First-principles data

## Cs2 H1 K1 O8 Se2 [C2/m, #12]
DD-r2SCANH+SOC results
theoretical electronic band gap: 8.84 eV

## Zn3CdHgSeTe4 [Pm], -1.5% uniaxial strain along [010]
r²SCAN results
cell volume per atom: 29.8 Å³/atom

## Ga3 Pt4 Y2 Zn1 [P-4m2, #115]
SevenNet-0 (machine-learned potential) results
cell volume per atom: 18.6 Å³/atom

## Cs3Bi2Br9 [P-3m1], Sn on Bi's site
r2SCAN+rVV10 with HSE06 band edges results
N_unpaired (q = +1): 0.00
N_unpaired (q = 0): 1
N_unpaired (q = -1): 0.00

## La4 Rh1 [Pm, #6]
r²SCAN results
plasma energy: 1.57 eV
rms band velocity at the Fermi level: 1.72 ×10⁵ m/s
ρλ: 36.7 ×10⁻¹⁶ Ω m²
ωp,min: 1.53 eV
ωp,max: 1.61 eV
product of resistivity and electron mean free path along the most favourable axis: 35.3 ×10⁻¹⁶ Ω m²

## Cu4 La3 Si4 [Immm, #71]
r²SCAN results
stiffness matrix element C11: 193 GPa
stiffness matrix element C12: 46.3 GPa
stiffness matrix element C13: 64.7 GPa
stiffness matrix element C22: 161 GPa
stiffness matrix element C23: 64.1 GPa
stiffness matrix element C33: 172 GPa

## Eu2TiF8 [C2/m]
r²SCAN results
mean net atomic charge of Eu from Bader analysis: 1.99 e
mean net atomic charge of Ti from Bader analysis: 2.27 e
mean net atomic charge of F from Bader analysis: -0.78 e

## S3 Te2 Zn5 [C2, #5], uniaxially strained by +3% along [010], zero transverse strain
HSE06 results
theoretical electronic band gap: 2.30 eV

## Ag2 B1 O4 Sc1 [I-4, #82], applied [100]–[001] shear of +2.4%
GGA-PBEsol results
lowest optical-branch frequency at the BZ center (negative for an imaginary mode): 58.15 cm^-1
relative permittivity εr (electronic contribution, averaged over directions): 5.242
directionally averaged long-wavelength refractive index: 2.290

## F3 Mo1 O1 [Cm, #8]
r2SCAN+U+rVV10 and HSE06 results
remark: signs depend on the cell's orientation
e31 component of the piezoelectric stress tensor: -1.73 C/m2
e32 component of the piezoelectric stress tensor: 0.13 C/m2
e33 component of the piezoelectric stress tensor: -1.84 C/m2
e35 component of the piezoelectric stress tensor: 2.46 C/m2

## BiCdO2Cl [P21/m]
r2SCAN + SOC results
valence-band spin splitting Δv: 0.00 meV
VB spin-splitting coefficient α: 0.00 eV Å
conduction-band spin splitting: 0.00 meV
spin-splitting parameter α of the conduction band: 0.00 eV Å

## Nb [Im-3m, #229]
OFR2 results
c33: 250 GPa
c44: 18.6 GPa
c66: 18.6 GPa
experiment: C44 = 28.7 GPa (single crystal, 300 K)

## Al_Si at the C49-TiSi2(131)/Si(111) interface, incorporated dose: 1.3x10^14 at/cm2
HSE06 results
remark: an idealized interface; the same calculation in r2SCAN failed its lab check
ΦBn: 0.79 eV
barrier height for hole injection from the contact: 0.36 eV

## triclinic NiV2O6, (010) facet
r2SCAN+U results
surface energy per unit area: 0.52 J m⁻²

## Cd2(BO3)(OH)·H2O [P1, #1]
r²SCAN results
r2SCAN band gap without spin-orbit coupling: 2.39 eV

## Al2 Se2 Te2 Zn1 [P1, #1], evaluated at temperature T = 300 K
r2SCAN+rVV10 results
50% thermal conductivity accumulation frequency at 100 nm grain size: 48 cm^-1
90% thermal conductivity accumulation frequency at 100 nm grain size: 95 cm^-1

## Cr1 F6 Ge2 [C2/c, #15]
r2SCAN+U+rVV10 results
mean net atomic charge of Cr from Bader analysis: 1.63 e
mean net atomic charge of Ge from Bader analysis: 1.52 e
mean net atomic charge of F from Bader analysis: -0.78 e

## Cr2 K2 O8 Pb1 [R-3m, #166]
r²SCAN results
number of 3p electrons per potassium atom in filled states: 6.0
centroid of the occupied K 3p PDOS (E_VBM = 0): -11.05 eV
number of 6s electrons per lead atom in filled states: 1.9
centroid of the occupied Pb 6s PDOS (E_VBM = 0): -5.11 eV
number of 6p electrons per lead atom in filled states: 0.7
centroid of the occupied Pb 6p PDOS (E_VBM = 0): -3.23 eV

## K1 O6 Ta1 W1 [Ima2, #46]
r2SCAN shifted to the HSE06 gap results
refractive index at 589 nm for light polarized along a: 2.08
refractive index along the b axis at 589 nm: 2.06
n (E ∥ c, λ = 589 nm): 2.01

## O8 Rb1 Sb1 V2 [C2/m, #12]
r²SCAN results
cell volume per atom: 16.8 Å³/atom

## Ca2Ir4Ge3Si [P-4m2]
r²SCAN results
Re εr at 633 nm wavelength: -4.0
dielectric loss factor ε″ at 633 nm wavelength: 15

## Au1 Ir2 Y3 [P4/mmm, #123]
r²SCAN results
ρλ product along the least favorable axis: 15.7 ×10⁻¹⁶ Ω m²

## CaAu2Al4Si [P4/nmm]
r²SCAN results
unscreened Drude plasma energy: 4.57 eV
smallest principal value of unscreened ħω_p: 3.95 eV
position of the lowest plasmon resonance: 14.11 eV
solar absorptivity of the opaque material: 43 %
light transmittance τv of a 10 nm layer: 29 %
width of the hyperbolic frequency range: 0.00 eV

## RuO(SO4) [C2/c]
r²SCAN results
stiffness matrix element C11: 280 GPa
stiffness matrix element C12: 14.7 GPa
stiffness matrix element C13: 129 GPa
stiffness matrix element C22: 77.8 GPa
stiffness matrix element C23: 34.3 GPa
stiffness matrix element C33: 302 GPa

## Ca3Ag3Zn2 [Cmcm]
r²SCAN results
electric field gradient Vzz at Zn: 2.31 ×10²¹ V/m²
asymmetry parameter of the electric field gradient at Zn: 0.26
magnitude of e²qQ/h at the Zn site: 6.81 MHz
highest nuclear quadrupole resonance frequency of zinc: 2.02 MHz

## Cd2 Hg1 Mg2 Te5 [Imm2, #44], -1.6% isotropic strain within the (100) plane
GGA-PBEsol results
theoretical electronic band gap: 0.93 eV

## Ag2 F8 Sr1 Ti1 [P2/m, #10]
HSE06 results
theoretical lowest direct bandgap: 3.55 eV
theoretical E_gap with SO coupling: 3.40 eV

## Al1 As3 Ga7 N5 [P3m1, #156]
r²SCAN results
lowest optical-branch frequency at the BZ center (negative for an imaginary mode): 59.58 cm^-1

## K2Ca3Si3O10 [C2/c]
r²SCAN results
electric field gradient Vzz at K: -1.31 ×10²¹ V/m²
asymmetry parameter of the electric field gradient at K: 0.50
magnitude of e²qQ/h at the K site: 1.91 MHz
highest nuclear quadrupole resonance frequency of potassium: 0.995 MHz

## Y4AsBiSb2 [Cmmm], -3.6% biaxial strain in the (001) plane, other dimensions held
r²SCAN results
average nearest-neighbor distance ⟨dNN⟩: 2.930 Å
d_min(Bi–first shell): 3.056 Å
d_max from Bi to its first coordination shell: 3.101 Å

## Co1 Ir1 Pt1 Ti1 [Pmmm, #47]
r²SCAN results
unscreened Drude plasma energy: 4.36 eV
smallest principal value of unscreened ħω_p: 3.35 eV
position of the lowest plasmon resonance: 12.48 eV
solar absorptivity of the opaque material: 39 %
light transmittance τv of a 10 nm layer: 10 %
width of the hyperbolic frequency range: 0.00 eV

## PdS2/MoSe2 vdW heterojunction
r2SCAN+rVV10 with HSE06 band edges results
remark: this method failed a lab check: barrier for holes
valence-band offset (MoSe2 minus PdS2): 0.598 eV